Within r2SCAN meta-GGA, M-fergusonite lutetium orthoniobate is found to have a net magnetic moment of 0.00 μB per atom. Rb2CuHgBr6 in P2_1/c was studied in r²SCAN+U+rVV10, where its net magnetic moment equals 0.00 μB per atom. Within LAK, CoNi3Pt2 in P3m1 is found to have a net magnetic moment of 0.82 μB per atom. Within r²SCAN+U, Cr2UO6 in P4_2/mnm is found to have a net magnetic moment of 0.67 μB per atom. Within r2SCAN meta-GGA, HfTa3C2 in P-3m1 is found to have a net magnetic moment of 0.00 μB per atom. La4SiBi2 in I-42d was studied in r²SCAN+rVV10, where its net magnetic moment equals 0.23 μB per atom. Cu2Hg3SiS6 in P2_12_12_1 was studied in r2SCAN meta-GGA, where its net magnetic moment equals 0.00 μB per atom. CsNpSe3 in Pm-3m was studied in r²SCAN+rVV10, where its net magnetic moment equals 0.40 μB per atom.